Computed values

| Crystal | Symmetry | Theory | DOS(EF) [per eV per atom] |
|---|---|---|---|
| Co1 N4 Sc2 V1 | P2_1/c, no. 14 | r2SCAN meta-GGA | 0.02 |